1. Rh12IrPt3 [P4/mmm]: r2SCAN energy above the convex hull 3 meV per atom, cohesive energy per atom 5.61 eV/atom, Fermi-level density of states 1.35 per eV per atom, band-structure Sommerfeld coefficient γ_band 50.7 mJ/(mol K²), density ρ 14.88 g/cm3, spin-orbit-corrected formation energy per atom -0.031 eV/atom
2. RuAl₂ [Pnma, orthorhombic]: PBEsol+DMFT linear specific heat coefficient γ 3.783 mJ/(mol K²)
3. LaHg₃ [P6₃/mmc, hexagonal]: PBEsol, harmonic top-to-bottom frequency ratio of the lowest-lying gap in the PBEsol phonon spectrum (1 when there is no gap) 1, E_ZPE from PBEsol phonons 12.5 meV per atom, phonon entropy at 298 K calculated with the PBEsol functional 223.2 J/(mol K)
4. Sc4TiAs5, (100) film, about 8 Å thick ({310} on the underlying cubic axes), with Hf for the outermost Sc: PBEsol+DMFT linear specific heat coefficient γ 15.07 mJ/(mol K²)